Calculated properties

| compound | space group | method | remark | result |
|---|---|---|---|---|
| Cu₄NiMn₅ | P3m1 | r2SCAN | not the ground state | total magnetic moment per formula unit 19.77 μB |
| La16Pd15GeSb32 | I-42m | r2SCAN | - | net moment 0.00 μB/formula unit |
| Sn₄Ti₅ | P6₃/mcm | r2SCAN | the magnetic order is undecided | net moment 0.85 μB/formula unit |
| NbPb₁₅Te₂₄ | P1 | r2SCAN+rVV10 | - | magnetic moment 1.00 μB/formula unit |
| MoDy₆O₁₂ | P2₁/c | r2SCAN | 4f moments left out | net moment 0.00 μB per formula unit |
| YBiO2I2 | P4mm | r2SCAN+rVV10 | - | total spin moment 0.00 μB/formula unit |
| TiNbCo5Ni | Pmm2 | PBEsol | another spin order may be lower | net magnetic moment 2.87 μB/formula unit |
| CaCu3Ti4O12 | Im-3 | r2SCAN | - | net moment per formula unit 0.00 μB |